First-principles data

C5H9GdN2O8 in C2221 was studied in r2SCAN+rVV10 shifted to the HSE06 gap, where its long-wavelength limit of the optical refractive index n∞ equals 1.59, its ε∞ equals 2.52, its real part of the complex refractive index at 589 nm equals 1.61, its long-wavelength birefringence equals 0.062, its 589 nm birefringence equals 0.063 and its Abbe number Vd equals 50.